formula  space group  theory  CIELAB lightness L*  redness (a*)  b*  metric chroma C*ab
ZrCd  No. 129  r2SCAN meta-GGA  80  -4  3  5